## Ti4Au4Al3In [Imm2]
DFT-r2SCAN results
volume of the unit cell: 402.7 Å³
number of formula units Z: 2

## Rb2KI3 [P-3m1]
WC results
cell volume (Z = 1): 282.4 Å³

## MgCdZn2O4 [I4/mmm]
DFT (LDA) results
unit cell volume: 330.9 Å³
number of formula units Z: 4

## Sc2S3 [Pnma]
DFT-PBEsol results
cell volume (20 atoms): 353.6 Å³
volume per atom: 17.68 Å³

## CuSbSn [P4/nmm]
r2SCAN+rVV10 results
cell volume (6 atoms): 135.9 Å³
volume per atom: 22.66 Å³

## half-Heusler MgPtSn
DFT-PBEsol results
unit cell volume: 247.6 Å³
number of formula units Z: 4
volume per atom: 20.64 Å³

## Cd2AsBr [P3m1]
PBE+D3(BJ) results
unit cell volume: 124.0 Å³
number of formula units Z: 1

## HfTa5O8(PO4)2(P2O7)F3 [P-1]
r2SCAN+rVV10 results
unit cell volume: 520.6 Å³
number of atoms in the cell: 36
volume per atom: 14.46 Å³

## TaHfC2 [P-3m1]
DFT-PBE results
conventional cell volume (4 atoms): 49.64 Å³
volume per atom: 12.41 Å³

## TaSiC2 [P3m1]
DFT-PBE results
conventional cell volume: 49.82 Å³
number of atoms in the cell: 4

## Al31BN32 [P-43m]
DFT-r2SCAN results
volume of the unit cell: 657.3 Å³
number of atoms in the cell: 64

## Al2TeSe4 [I4/m]
DFT-HSE06 results
cell volume V: 376.6 Å³
number of formula units Z: 2